First-principles data

Au<sub>2</sub>Pd<sub>5</sub>Y (space group I4/mmm, #139) was studied in r²SCAN, where its DOS at E<sub>F</sub> with SOC equals 0.35 per eV per atom. cubic indium arsenide (110) grown on cubic rubidium hexachlorotellurate (110) was studied in r²SCAN+rVV10, where its ideal work of separation (W<sub>sep</sub>) equals 0.536 J m-2, its minimum atom–atom distance between film and substrate equals 2.47 angstrom and its interfacial dipole shift equals 0.335 eV.